formula; functional; remark; result
amorphous Si32Ge25Se43; r²SCAN with HSE06's shift; "a learned potential made the glass; this method failed a lab check: Tauc gap, between like materials"; calculated Eg (Tauc) 1.310 eV
amorphous 60Ta2O5-27.2BaO-12.8HfO2 (mol%); r²SCAN with HSE06's shift; a learned potential made the glass; "calculated Eg (Tauc) 4.801 eV; optical constant n at 633 nm 2.050"
amorphous Si45Al30B25 oxynitride with 19% N; r²SCAN with HSE06's shift; a learned potential made the glass; "calculated Eg (Tauc) 5.746 eV; optical constant n at 633 nm 1.616"
amorphous 39.8La2O3-22.8Al2O3-37.4ZrO2 (mol%); r²SCAN with HSE06's shift; a learned potential made the glass; "calculated Eg (Tauc) 5.374 eV; optical constant n at 633 nm 2.006"
amorphous 72.7HfO2-21.2Ta2O5-6.1SiO2 (mol%); r²SCAN with HSE06's shift; a learned potential made the glass; "calculated Eg (Tauc) 4.75 eV; optical constant n at 633 nm 2.095"
amorphous La72Al15Hf13 oxynitride with 41% N; r²SCAN with HSE06's shift; a learned potential made the glass; "calculated Eg (Tauc) 3.112 eV; optical constant n at 633 nm 2.329"
amorphous La50Sc50 oxynitride with 10% N; r²SCAN with HSE06's shift; a learned potential made the glass; "calculated Eg (Tauc) 3.63 eV; optical constant n at 633 nm 2.183"
amorphous 68.4HfO2-25Al2O3-6.6Lu2O3 (mol%); r²SCAN with HSE06's shift; a learned potential made the glass; "calculated Eg (Tauc) 5.644 eV; optical constant n at 633 nm 1.944"